Calculated properties

- Cd3Te2S (P3m1): r2SCAN+rVV10 elastic compliance sum S11 + S12 at 0 K 13.1 1/TPa, 0 K compliance matrix element S13 -5.64 1/TPa, 0 K compliance matrix element S33 18.0 1/TPa
- Ag3PSe4 (Pmn21): r²SCAN 0 K compliance matrix element S11 24.1 1/TPa, 0 K compliance matrix element S22 24.5 1/TPa, 0 K compliance matrix element S33 23.9 1/TPa, 0 K compliance matrix element S12 -11.3 1/TPa, 0 K compliance matrix element S13 -2.41 1/TPa, 0 K compliance matrix element S23 -10.1 1/TPa
- Mo2CoB2 (Immm): r²SCAN 0 K compliance matrix element S11 2.42 1/TPa, 0 K compliance matrix element S22 2.07 1/TPa, 0 K compliance matrix element S33 2.14 1/TPa, 0 K compliance matrix element S12 -0.70 1/TPa, 0 K compliance matrix element S13 -0.75 1/TPa, 0 K compliance matrix element S23 -0.30 1/TPa